Computed values

At the HSE06, as a correction to r2SCAN+rVV10 level, a (10-11)-oriented surface of boron subarsenide (B6As) (remark: about 0.5 eV less on a face of like energy) shows a surface HSE06 ionization potential of 7.03 eV and a surface HSE06 electron affinity of 3.62 eV.
At the HSE06, as a correction to r2SCAN+rVV10 level, RbInTe (101) (space group Pnma) shows a surface HSE06 ionization potential of 3.21 eV and an E_vac − E_CBM (HSE06, most stable face) of 2.08 eV.
At the HSE06, as a correction to r2SCAN+rVV10 level, Cu2GaAlSe2S2 (11-1) (space group C2) shows a surface HSE06 ionization potential of 5.98 eV and a surface HSE06 electron affinity of 3.76 eV.
At the HSE06, as a correction to r2SCAN+rVV10 level, lithium metaantimonate (0001) (space group R-3) (against: InP) shows a surface HSE06 ionization potential of 8.10 eV and a surface HSE06 electron affinity of 3.21 eV.
According to HSE06, as a correction to r2SCAN+rVV10, the (001) surface of Hf2TiGeO8 (space group I-4) (against: Si) has a surface HSE06 ionization potential of 8.75 eV and a surface HSE06 electron affinity of 3.74 eV.